When Cd2Zn3S4Se (I-4m2) is calculated with DFT (PBEsol) (remark: doubtful), the static dielectric constant κ is 9.9.